Computed values

At the r²SCAN with HSE06 band edges level, a fluorine dopant on an oxygen site in Li4CaB2O6 [Pnnm] (on the 4g position, fractional coordinates 0.25, 0.86, 0) (remark: further charges may be stable) shows a zero phonon line (hole capture at charge -1) of 4.77 eV, a relaxation energy (hole capture at charge -1) of 2.58 eV, a mean phonon energy (hole capture at charge -1) of 82 meV, a lower bound on the Huang Rhys factor (hole capture at charge -1) of 31.4, a classical barrier to nonradiative capture (hole capture at charge -1) of 0.47 eV and an emission peak if radiative (hole capture at charge -1) of 2.20 eV.
According to HSE, O vacancy in Zn2SnO4 [P4122] (site 8d at 0.01 0.26 0.76) (remark: further charges may be stable) has a zero phonon line (hole capture at charge +1) of 2.33 eV, a relaxation energy (hole capture at charge +1) of 1.18 eV, a mean phonon energy (hole capture at charge +1) of 46 meV, a lower bound on the Huang Rhys factor (hole capture at charge +1) of 25.7, a classical barrier to nonradiative capture (hole capture at charge +1) of 0.28 eV and an emission peak if radiative (hole capture at charge +1) of 1.15 eV.
At the r²SCAN+rVV10 with HSE06 band edges level, a zinc vacancy in ordered Cd0.25Zn0.75Se [P-4m2] (Wyck. 2f, x/a = 0.5, y/b = 0.5, z/c = 0.26) (remark: further charges may be stable) shows a zero phonon line (electron capture at charge -1) of 1.24 eV.
At the r²SCAN with HSE06 band edges level, a boron vacancy in BeNa2B2O5 [C2/c] shows a zero phonon line (electron capture at charge 0) of 3.58 eV, a relaxation energy (electron capture at charge 0) of 2.56 eV, a mean phonon energy (electron capture at charge 0) of 68 meV and a classical barrier to nonradiative capture (electron capture at charge 0) of 0.10 eV.
According to r²SCAN+rVV10 with HSE06 band edges, K vacancy in K2Au2SnS4 [P-1] (site 2i at 0.03 0.26 0.08) (remark: further charges may be stable) has a zero phonon line (electron capture at charge 0) of 2.09 eV, a relaxation energy (electron capture at charge 0) of 0.92 eV, a mean phonon energy (electron capture at charge 0) of 18 meV, a lower bound on the Huang Rhys factor (electron capture at charge 0) of 50.2, a classical barrier to nonradiative capture (electron capture at charge 0) of 0.37 eV and an emission peak if radiative (electron capture at charge 0) of 1.17 eV.
At the r²SCAN+rVV10 with HSE06 band edges level, interstitial Te in Cd3ZnTe4 [P-43m] shows a zero phonon line (electron capture at charge +1) of 1.38 eV, a relaxation energy (electron capture at charge +1) of 0.15 eV, a mean phonon energy (electron capture at charge +1) of 17 meV, a lower bound on the Huang Rhys factor (electron capture at charge +1) of 8.8, a classical barrier to nonradiative capture (electron capture at charge +1) of 2.52 eV and an emission peak if radiative (electron capture at charge +1) of 1.23 eV.
At the r²SCAN+rVV10 with HSE06 band edges level, a zirconium dopant on a germanium site in α-GeTe [R3m] (remark: further charges may be stable) shows a zero phonon line (hole capture at charge +1) of 0.53 eV, a relaxation energy (hole capture at charge +1) of 0.10 eV, a mean phonon energy (hole capture at charge +1) of 13 meV, a lower bound on the Huang Rhys factor (hole capture at charge +1) of 7.5, a classical barrier to nonradiative capture (hole capture at charge +1) of 0.48 eV and an emission peak if radiative (hole capture at charge +1) of 0.43 eV.
According to r²SCAN with HSE06 band edges, a fluorine dopant on an oxygen site in BaTe4O9 [C2/c] (crystallographic site 8f, atomic coordinates (0.01, 0.5, 0.06)) (remark: further charges may be stable) has a zero phonon line (hole capture at charge -1) of 2.36 eV, a relaxation energy (hole capture at charge -1) of 1.01 eV, a mean phonon energy (hole capture at charge -1) of 49 meV, a classical barrier to nonradiative capture (hole capture at charge -1) of 0.45 eV, an emission peak if radiative (hole capture at charge -1) of 1.35 eV and an emission width at 300 K (hole capture at charge -1) of 0.61 eV.
According to r²SCAN with HSE06 band edges, interstitial H in Cs2UO2(P2O7) [Pmmn] has a zero phonon line (hole capture at charge 0) of 2.95 eV, a relaxation energy (hole capture at charge 0) of 0.54 eV, a mean phonon energy (hole capture at charge 0) of 106 meV, a classical barrier to nonradiative capture (hole capture at charge 0) of 2.72 eV, an emission peak if radiative (hole capture at charge 0) of 2.41 eV and an emission width at 300 K (hole capture at charge 0) of 0.57 eV.
According to r²SCAN+rVV10 with HSE06 band edges, F on O's site in C16H6O8Pb2 [C2/m] (site 8j at 0.2 0.19 0.79) has a zero phonon line (hole capture at charge 0) of 2.29 eV, a relaxation energy (hole capture at charge 0) of 0.50 eV, a mean phonon energy (hole capture at charge 0) of 122 meV, a classical barrier to nonradiative capture (hole capture at charge 0) of 1.58 eV, an emission peak if radiative (hole capture at charge 0) of 1.79 eV and an emission width at 300 K (hole capture at charge 0) of 0.59 eV.
According to r²SCAN with HSE06 band edges, a manganese dopant on an aluminum site in β-Al2Ca3N4 has a zero phonon line (electron capture at charge +1) of 2.06 eV, a relaxation energy (electron capture at charge +1) of 0.79 eV, a mean phonon energy (electron capture at charge +1) of 71 meV, a lower bound on the Huang Rhys factor (electron capture at charge +1) of 11.1, a classical barrier to nonradiative capture (electron capture at charge +1) of 0.51 eV and an emission peak if radiative (electron capture at charge +1) of 1.27 eV.
At the r²SCAN with HSE06 band edges level, a magnesium dopant on a scandium site in scandium tantalum oxide (ScTaO4) [Pnc2] (remark: further charges may be stable) shows a zero phonon line (electron capture at charge 0) of 4.27 eV, a relaxation energy (electron capture at charge 0) of 1.29 eV, a mean phonon energy (electron capture at charge 0) of 58 meV, a lower bound on the Huang Rhys factor (electron capture at charge 0) of 22.2, a classical barrier to nonradiative capture (electron capture at charge 0) of 1.72 eV and an emission peak if radiative (electron capture at charge 0) of 2.98 eV.
At the r²SCAN+rVV10 with HSE06 band edges level, a copper interstitial in Te [R-3] (remark: further charges may be stable) shows a zero phonon line (electron capture at charge 0) of 0.46 eV, a relaxation energy (electron capture at charge 0) of 0.17 eV, a mean phonon energy (electron capture at charge 0) of 12 meV, a lower bound on the Huang Rhys factor (electron capture at charge 0) of 14.4, a classical barrier to nonradiative capture (electron capture at charge 0) of 0.13 eV and an emission peak if radiative (electron capture at charge 0) of 0.29 eV.
At the r²SCAN+rVV10 with HSE06 band edges level, an antimony dopant on a tin site in magnesium tin selenide (Mg4SnSe6) [Cc] (remark: further charges may be stable) shows a zero phonon line (hole capture at charge -1) of 1.80 eV, a relaxation energy (hole capture at charge -1) of 0.61 eV, a mean phonon energy (hole capture at charge -1) of 19 meV, a lower bound on the Huang Rhys factor (hole capture at charge -1) of 32.5, a classical barrier to nonradiative capture (hole capture at charge -1) of 0.59 eV and an emission peak if radiative (hole capture at charge -1) of 1.20 eV.
According to r²SCAN with HSE06 band edges, interstitial Pt in ZrO2 [P42/nmc] (remark: further charges may be stable) has a zero phonon line (electron capture at charge +4) of 2.88 eV and a mean phonon energy (electron capture at charge +4) of 64 meV.
At the r²SCAN with HSE06 band edges level, Te vacancy in Ba4Nb2TeO12 [R3m] shows a zero phonon line (hole capture at charge -2) of 2.57 eV, a relaxation energy (hole capture at charge -2) of 1.24 eV, a mean phonon energy (hole capture at charge -2) of 70 meV, a lower bound on the Huang Rhys factor (hole capture at charge -2) of 17.8, a classical barrier to nonradiative capture (hole capture at charge -2) of 0.35 eV and an emission peak if radiative (hole capture at charge -2) of 1.33 eV.
According to r²SCAN with HSE06 band edges, S on Cd's site in CdBeS2 [I-42d] has a zero phonon line (hole capture at charge -1) of 2.12 eV, a relaxation energy (hole capture at charge -1) of 1.08 eV, a mean phonon energy (hole capture at charge -1) of 22 meV, a lower bound on the Huang Rhys factor (hole capture at charge -1) of 48.8, a classical barrier to nonradiative capture (hole capture at charge -1) of 0.25 eV and an emission peak if radiative (hole capture at charge -1) of 1.05 eV.
According to r²SCAN with HSE06 band edges, Co on Zr's site in ZrSi2O6 [C2/c] (remark: further charges may be stable) has a zero phonon line (hole capture at charge -2) of 3.93 eV, a relaxation energy (hole capture at charge -2) of 0.91 eV, a mean phonon energy (hole capture at charge -2) of 92 meV, a lower bound on the Huang Rhys factor (hole capture at charge -2) of 9.9, a classical barrier to nonradiative capture (hole capture at charge -2) of 2.50 eV and an emission peak if radiative (hole capture at charge -2) of 3.02 eV.
At the r²SCAN with HSE06 band edges level, an oxygen self-interstitial in GeSe2O6 [Pa-3] shows a zero phonon line (hole capture at charge -2) of 3.47 eV, a relaxation energy (hole capture at charge -2) of 1.24 eV, a mean phonon energy (hole capture at charge -2) of 40 meV, a lower bound on the Huang Rhys factor (hole capture at charge -2) of 31.4, a classical barrier to nonradiative capture (hole capture at charge -2) of 1.00 eV and an emission peak if radiative (hole capture at charge -2) of 2.23 eV.
According to r²SCAN with HSE06 band edges, Y vacancy in Y3ScO6 [Cmc21] (site 8b at 0.2 0.39 0.05) has a zero phonon line (electron capture at charge -1) of 3.30 eV and a relaxation energy (electron capture at charge -1) of 3.45 eV.
At the r²SCAN+rVV10 with HSE06 band edges level, N on Te's site in Y2TeSe2 [Immm] (remark: further charges may be stable) shows a zero phonon line (electron capture at charge 0) of 1.82 eV, a relaxation energy (electron capture at charge 0) of 0.38 eV, a mean phonon energy (electron capture at charge 0) of 21 meV, a lower bound on the Huang Rhys factor (electron capture at charge 0) of 18.3, a classical barrier to nonradiative capture (electron capture at charge 0) of 1.39 eV and an emission peak if radiative (electron capture at charge 0) of 1.45 eV.
At the r²SCAN with HSE06 band edges level, a fluorine dopant on a sulfur site in HP2-SiS2 (at (0.41, 0.14, 0.58) on a 4e lattice site) shows a zero phonon line (electron capture at charge +1) of 1.98 eV and a classical barrier to nonradiative capture (electron capture at charge +1) of 0.02 eV.
According to r²SCAN+rVV10 with HSE06 band edges, O vacancy in C18H6F6N2O4 [P21/c] (site 4e at 0.18 0.66 0.31) has a zero phonon line (hole capture at charge -1) of 2.66 eV, a relaxation energy (hole capture at charge -1) of 0.40 eV, a mean phonon energy (hole capture at charge -1) of 137 meV, an emission peak if radiative (hole capture at charge -1) of 2.26 eV and an emission width at 300 K (hole capture at charge -1) of 0.55 eV.
At the r²SCAN+rVV10 with HSE06 band edges level, a silicon dopant on a gallium site in ordered Ga0.2Al0.8Sb [Imm2] shows a zero phonon line (hole capture at charge -1) of 1.24 eV and a relaxation energy (hole capture at charge -1) of 1.14 eV.